DFT results

Cs2AgAcI6 (P-3m1, No. 164) | r²SCAN+rVV10 | unit cell volume (Z = 1): 452.9 Å³ | volume per atom: 45.29 Å³
HfRhIr2 (P4/mmm, No. 123) | DFT-r2SCAN | unit cell volume (4 atoms): 60.68 Å³
MgLuAlO4 (R3m, No. 160) | DFT-HSE06 | unit cell volume (hexagonal axes): 241.4 Å³ | number of atoms in the cell: 21 | volume per atom: 11.49 Å³
ordered Ba0.25Sr0.25Ca0.5AuIn (C2/m, No. 12) | DFT-r2SCAN | unit cell volume (24 atoms): 639.9 Å³
GaNbO4 (Pnc2) | r²SCAN+rVV10 | unit cell volume: 126.6 Å³ | number of formula units Z: 2
CsIrSe2 (P-3m1, No. 164) | SevenNet-l3i5 (machine-learned potential) | unit cell volume (Z = 1): 108.5 Å³
HPC-Bi2O3 | DFT-r2SCAN | unit cell volume: 305.0 Å³ | number of atoms in the cell: 20
TiAl2Ge (I4/mmm, No. 139) | DFT-r2SCAN | unit cell volume (Z = 2): 123.9 Å³
Ti4Zr2Co5Rh (I4/mmm, No. 139) | MACE-MPA-0 (machine-learned potential) | unit cell volume: 347.3 Å³ | number of formula units Z: 2
L12 PtPd3 | DFT-PBEsol | unit cell volume: 58.51 Å³ | number of formula units Z: 1
La2LuAg (I4/mmm, No. 139) | DFT-PBEsol | unit cell volume (16 atoms): 448.5 Å³
scheelite-type RbReO4 | r²SCAN+rVV10 | unit cell volume (Z = 4): 433.4 Å³